Simulation summary

According to r2SCAN+rVV10, cubic Ir(100)/tetragonal BaSrTi2O6(110) [perovskite (100)] has a shortest distance across the interface of 2.04 Å and an interface dipole barrier of 1.17 eV. According to r2SCAN, FeTh2Se5 [C2/c] has a Néel temperature T_N of 143 K, a mean-field ordering temperature of 217 K, a Curie–Weiss temperature of -200 K, a magnon bandwidth of 32 meV, a maximum magnon velocity v_max of 18 km/s and a spin-wave velocity along the slowest direction of 9.6 km/s.